Calculated properties

Ni4ZrSb (space group F-43m), +2.4% isotropic strain within the (001) plane by PBEsol+DMFT => Sommerfeld parameter γ 43.314 mJ/(mol K²)